BeGeP2 (space group I-42d) by a model fitted to full electron-phonon transport (PBEsol, on bands fitted to HSE06's, with spin-orbit coupling) => maximum p-type power factor (direction-averaged, from a model fitted to full matrix elements) 37 μW/(cm K²)